First-principles data

compound; space group; functional; result
AgBi3O6; P2/m; DFT-PBEsol; "volume of the unit cell 150.5 Å³; number of formula units Z 1"
Y5Co4Cu; P4/mmm, No. 123; DFT-PBEsol; "volume of the unit cell 183.0 Å³; number of formula units Z 1; volume per atom 18.30 Å³"
hcp Ru; P63/mmc; DFT-PBEsol; "volume of the unit cell 26.63 Å³; number of atoms in the cell 2; volume per atom 13.32 Å³"
rock salt lead(II) sulfide; -; LAK; volume of the unit cell (Z = 4) 224.6 Å³
Si2SeCTe5; P3m1, No. 156; rVV10; "volume of the unit cell 235.6 Å³; number of formula units Z 1"
MoGeSi; I4mm, No. 107; DFT-PBEsol; "volume of the unit cell 84.37 Å³; number of atoms in the cell 6; volume per atom 14.06 Å³"
KSnH; P21/m; r²SCAN+rVV10; volume of the unit cell (6 atoms) 161.3 Å³
TiHfTaSe6; P3m1, No. 156; rVV10; volume of the unit cell (Z = 1) 212.9 Å³